Simulation summary

* orthorhombic PtRhCuAl₃ (Pmm2, no. 25): DFT-r2SCAN resistivity at 300 K 18 μΩ cm
* CuB₀.₅Al₀.₅Se₂ (I4̄2d, no. 122), random mixed crystal: DFT-HSE06 calculated band gap with spin-orbit coupling 2.47 eV
* CaThP2 (R-3m): DFT-HSE06 calculated least direct gap 1.29 eV, calculated band gap with spin-orbit coupling 0.77 eV, calculated least direct gap with spin-orbit coupling 1.18 eV
* MgSb2Te4 (R-3m): r²SCAN + spin-orbit coupling (remark: The undoped crystal's own electrons and holes change the coefficient by 10 μV/K or more up to 10¹⁸ per cm³ at 600 K and up to 10¹⁹ at 900 K, and the second set's often at heavier doping and lower temperature too. Those values, of which some even have their sign reversed, hang on the gap, and on giving electrons and holes the same relaxation time. r2SCAN usually makes a gap too narrow. HSE06 gives these bands a gap of 0.48 eV) undoped conductivity over relaxation time (a, 300 K) 0.0012 ×10¹⁸ per Ω m s, undoped conductivity over relaxation time (a, 600 K) 0.097 ×10¹⁸ per Ω m s, undoped conductivity over relaxation time (a, 900 K) 0.63 ×10¹⁸ per Ω m s, undoped conductivity over relaxation time (c, 300 K) 0.00039 ×10¹⁸ per Ω m s, undoped conductivity over relaxation time (c, 600 K) 0.035 ×10¹⁸ per Ω m s, undoped conductivity over relaxation time (c, 900 K) 0.27 ×10¹⁸ per Ω m s
* cubic MnSnF₆ (Fm3̄m, no. 225), Mössbauer signal from 119Sn nuclei: DFT-r2SCAN isomer shift against CaSnO3 or SnO2 (Sn) -0.30 mm/s, quadrupole splitting (Sn) 0.00 mm/s, field gradient Vzz (Sn) 0.027 ×10²¹ V/m², field gradient's asymmetry (Sn) 0.00
* tetragonal Ta₂RuPtSn₂ (I4̄2d, no. 122): r²SCAN shifted to the HSE06 gap refractive index at long wavelengths 4.10, electronic permittivity 16.8, refractive index at 589 nm 5.44, birefringence at long wavelengths 0.005, birefringence at 589 nm 0.040, onset of direct absorption at 1 per μm 2.03 eV
* 4H-SnS₂, electrons in the conduction band: r²SCAN + spin-orbit coupling highest power factor over relaxation time (300 K) 9.6 ×10¹⁰ W/(m K² s), highest power factor over relaxation time (600 K) 28 ×10¹⁰ W/(m K² s), highest power factor over relaxation time (900 K) 56 ×10¹⁰ W/(m K² s)
* hexagonal HfNiAl (P6̄2m, no. 189): DFT-r2SCAN elastic constant (C11) 263 GPa, elastic constant (C12) 80.6 GPa, elastic constant (C13) 132 GPa, elastic constant (C33) 203 GPa, elastic constant (C44) 122 GPa
* V2ZnSn2 (I4/mmm): DFT-r2SCAN volume 18 Å³ per atom
* BeF₂(101̄1)/CaTe(100) interface: r²SCAN+rVV10 with HSE06 band edges valence offset (film less substrate) -6.74 eV, conduction offset (film less substrate) 2.31 eV
* triclinic C₁₄H₂₀MnN₂O₁₀ (P1̄, no. 2): r²SCAN+rVV10 shifted to the HSE06 gap refractive index at 589 nm (at 10° from b) 1.52, refractive index at 589 nm (at 24° from a) 1.68, refractive index at 589 nm (at 35° from c) 1.89
* tetragonal SrRhIrP₂ (I4̄m2, no. 119): DFT-r2SCAN plasma frequency 4.46 eV, rms Fermi velocity 6.06 ×10⁵ m/s, resistivity times mean free path 15.5 ×10⁻¹⁶ Ω m², lowest plasma frequency 4.40 eV, highest plasma frequency 4.49 eV, resistivity times mean free path along best axis 15.3 ×10⁻¹⁶ Ω m²
* orthorhombic Ba₂Pt₃Sn₅ (Ibam, no. 72): DFT-r2SCAN resistivity times mean free path along worst axis 31.3 ×10⁻¹⁶ Ω m²
* triclinic V₂Si₂O₇ (P1̄, no. 2): the RPA on the spins' coupling (on r²SCAN+U's orbitals) lead of parallel spins by the RPA -6 meV per magnetic atom
* monoclinic La₂MgMoO₆ (P2₁/c, no. 14): r²SCAN+U gap slope with pressure -1.1 meV/GPa, calculated gap slope with log volume 0.18 eV, calculated least direct gap slope with log volume 0.05 eV, log moment slope with log volume 0.18, hydrostatic bulk modulus 155 GPa
* In2SbSe (P4/mmm): r²SCAN+D4+SOC (remark: doubtful: it includes the strain energy of another functional's geometry) energy of formation -0.4 eV per atom